We ran DFT-r2SCAN on AgCo$_6$Y$_{12}$ [Im$\bar{3}$, #204] and found that its volume of the conventional unit cell (38 atoms) is 913.5 Å³. When AsCd$_2$I [P$\bar{4}$m2, #115] is calculated with r²SCAN+rVV10, the cell volume V (4 atoms) is 132.2 Å³ and the volume per atom is 33.05 Å³.